* monoclinic AgPtAu2Al4 in #4: AM05 (remark: doubtful: it includes the strain energy of another functional's geometry) mixing enthalpy with respect to P-1 AgAuAl2 and P-1 PtAuAl2 3.336 meV atom⁻¹